Computed values

## CrLi2MoS4 (P2/m)
r2SCAN results
unit cell volume: 129.5 Å³
number of formula units Z: 1

## GaPSZn (R3m)
r2SCAN results
unit cell volume (hexagonal axes, Z = 6): 479.5 Å³
volume per atom: 19.98 Å³

## In4AlP4Sb (Imm2)
LDA results
unit cell volume: 511.7 Å³
number of formula units Z: 2

## Ni7Al (I4/mmm)
r2SCAN results
unit cell volume: 172.0 Å³
number of atoms in the cell: 16

## Pb2SnTe4Zn (Pm)
MS2 results
unit cell volume: 290.9 Å³
number of atoms in the cell: 8

## K4Nb2S11 (Pca2_1)
r2SCAN+rVV10 results
unit cell volume: 1731 Å³
number of atoms in the cell: 68

## AlAs2Ga3NSb (Pm)
HISS results
unit cell volume (Z = 1): 161.6 Å³

## LaPtRhY (Amm2)
PBEsol results
unit cell volume: 177.7 Å³
number of atoms in the cell: 8

## InIrZn (P4_2/mmc)
r2SCAN results
unit cell volume (6 atoms): 115.0 Å³

## NbRbSe3 (P2_12_12_1)
r2SCAN+rVV10 results
unit cell volume (20 atoms): 551.0 Å³
volume per atom: 27.55 Å³

## blossite (copper divanadate)
r2SCAN+U results
unit cell volume (Z = 8): 1129 Å³

## In4N2PSb (P3m1)
LDA results
unit cell volume: 170.8 Å³
number of atoms in the cell: 8
volume per atom: 21.35 Å³